With r2SCAN, we obtain for triclinic AgF6Mg (P-1, #2) a C_V at 50 K of 30.4 J/(mol K), a C_V at 100 K of 80.8 J/(mol K), a C_V at 200 K of 140.8 J/(mol K), a C_V at 298 K of 167.2 J/(mol K), a C_V at 600 K of 190.4 J/(mol K) and a C_V at 1000 K of 196.0 J/(mol K). With r2SCAN+rVV10, we obtain for cubic GeSe4Y2 (Fd-3m, #227) a C_V at 50 K of 68.6 J/(mol K), a C_V at 100 K of 129.5 J/(mol K), a C_V at 200 K of 161.0 J/(mol K), a C_V at 298 K of 168.0 J/(mol K), a C_V at 600 K of 172.9 J/(mol K) and a C_V at 1000 K of 174.3 J/(mol K). With r2SCAN, we obtain for cubic CaCu3O12Ru4 (Im-3, #204) a C_V at 50 K of 40 J/(mol K), a C_V at 100 K of 148 J/(mol K), a C_V at 200 K of 304 J/(mol K), a C_V at 298 K of 384 J/(mol K), a C_V at 600 K of 464 J/(mol K) and a C_V at 1000 K of 486 J/(mol K). With r2SCAN, we obtain for trigonal F3Pd (P321, #150) a C_V at 50 K of 18.8 J/(mol K), a C_V at 100 K of 45.2 J/(mol K), a C_V at 200 K of 74.4 J/(mol K), a C_V at 298 K of 86.0 J/(mol K), a C_V at 600 K of 96.0 J/(mol K) and a C_V at 1000 K of 98.4 J/(mol K). With r2SCAN, we obtain for RhAsSe (P213) a C_V at 50 K of 11.7 J/(mol K), a C_V at 100 K of 39.0 J/(mol K), a C_V at 200 K of 62.4 J/(mol K), a C_V at 298 K of 68.7 J/(mol K), a C_V at 600 K of 73.2 J/(mol K) and a C_V at 1000 K of 74.4 J/(mol K). With r2SCAN+U, we obtain for orthorhombic MnNdO3 a C_V at 50 K of 14.0 J/(mol K), a C_V at 100 K of 40.0 J/(mol K), a C_V at 200 K of 80.5 J/(mol K), a C_V at 298 K of 100.0 J/(mol K), a C_V at 600 K of 117.5 J/(mol K) and a C_V at 1000 K of 122.0 J/(mol K). Calculations on rhombohedral Bi2Te3 with r2SCAN+rVV10 yield a C_V at 50 K of 79.0 J/(mol K), a C_V at 100 K of 109.5 J/(mol K), a C_V at 200 K of 120.5 J/(mol K), a C_V at 298 K of 123.0 J/(mol K), a C_V at 600 K of 124.5 J/(mol K) and a C_V at 1000 K of 124.5 J/(mol K). In the lab, it shows a heat capacity of 124.7 J/(mol K) (298 K). Calculations on orthorhombic LiMgO4V (Cmcm, #63) with r2SCAN yield a C_V at 50 K of 9.8 J/(mol K), a C_V at 100 K of 42.7 J/(mol K), a C_V at 200 K of 96.6 J/(mol K), a C_V at 298 K of 125.3 J/(mol K), a C_V at 600 K of 158.2 J/(mol K) and a C_V at 1000 K of 168.0 J/(mol K). With r2SCAN, we obtain for Zn4MnOS4 (Cm) a C_V at 50 K of 57 J/(mol K), a C_V at 100 K of 122 J/(mol K), a C_V at 200 K of 195 J/(mol K), a C_V at 298 K of 222 J/(mol K), a C_V at 600 K of 242 J/(mol K) and a C_V at 1000 K of 247 J/(mol K). Calculations on orthorhombic Cu3NbS2Te2 (Cmm2, #35) with r2SCAN yield a C_V at 50 K of 64.0 J/(mol K), a C_V at 100 K of 125.6 J/(mol K), a C_V at 200 K of 172.0 J/(mol K), a C_V at 298 K of 185.6 J/(mol K), a C_V at 600 K of 196.0 J/(mol K) and a C_V at 1000 K of 198.4 J/(mol K). With r2SCAN+rVV10, we obtain for rhombohedral MgTe (R3m, #160) a C_V at 50 K of 18.8 J/(mol K), a C_V at 100 K of 32.0 J/(mol K), a C_V at 200 K of 43.6 J/(mol K), a C_V at 298 K of 46.8 J/(mol K), a C_V at 600 K of 49.0 J/(mol K) and a C_V at 1000 K of 49.6 J/(mol K). With r2SCAN, we obtain for orthorhombic BeH2O2 (P212121, #19) a C_V at 50 K of 3.5 J/(mol K), a C_V at 100 K of 14.0 J/(mol K), a C_V at 200 K of 36.5 J/(mol K), a C_V at 298 K of 56.0 J/(mol K), a C_V at 600 K of 87.5 J/(mol K) and a C_V at 1000 K of 102.0 J/(mol K). When it is measured, the heat capacity is 62.1 J/(mol K) (298 K). Calculations on MgHg3Se4 (P-43m) with r2SCAN+rVV10 yield a C_V at 50 K of 95.2 J/(mol K), a C_V at 100 K of 148.8 J/(mol K), a C_V at 200 K of 182.4 J/(mol K), a C_V at 298 K of 191.2 J/(mol K), a C_V at 600 K of 197.6 J/(mol K) and a C_V at 1000 K of 198.4 J/(mol K). With r2SCAN, we obtain for PbAl2O4 (Ama2) a C_V at 50 K of 27.3 J/(mol K), a C_V at 100 K of 54.6 J/(mol K), a C_V at 200 K of 96.6 J/(mol K), a C_V at 298 K of 123.2 J/(mol K), a C_V at 600 K of 156.8 J/(mol K) and a C_V at 1000 K of 167.3 J/(mol K). Calculations on monoclinic BiSe2 (C2/m, #12) with r2SCAN+rVV10 yield a C_V at 50 K of 37.5 J/(mol K), a C_V at 100 K of 59.1 J/(mol K), a C_V at 200 K of 70.2 J/(mol K), a C_V at 298 K of 72.6 J/(mol K), a C_V at 600 K of 74.4 J/(mol K) and a C_V at 1000 K of 74.7 J/(mol K). Calculations on rhombohedral InMn2O6Ta (R3, #146) with r2SCAN+U yield a C_V at 50 K of 32 J/(mol K), a C_V at 100 K of 89 J/(mol K), a C_V at 200 K of 163 J/(mol K), a C_V at 298 K of 199 J/(mol K), a C_V at 600 K of 234 J/(mol K) and a C_V at 1000 K of 244 J/(mol K). Calculations on monoclinic CaF6Nb (C2/m, #12) with r2SCAN yield a C_V at 50 K of 51.2 J/(mol K), a C_V at 100 K of 102.4 J/(mol K), a C_V at 200 K of 152.8 J/(mol K), a C_V at 298 K of 172.8 J/(mol K), a C_V at 600 K of 192.0 J/(mol K) and a C_V at 1000 K of 196.8 J/(mol K). With r2SCAN, we obtain for rhombohedral Ge2Nb2Ru3 (R3m, #160) a C_V at 50 K of 31.5 J/(mol K), a C_V at 100 K of 98.7 J/(mol K), a C_V at 200 K of 149.1 J/(mol K), a C_V at 298 K of 162.4 J/(mol K), a C_V at 600 K of 171.5 J/(mol K) and a C_V at 1000 K of 173.6 J/(mol K).